First-principles data

formula, space group, functional, result
Rb₅GeP₃, "Pnma, No. 62", r2SCAN+rVV10, volume of the unit cell (Z = 4) 1162 Å³
GaAl₃Mn₄Ir₄Fe₄, "P-43m, No. 215", MACE-MPA-0 (machine-learned potential), conventional cell volume (16 atoms) 215.4 Å³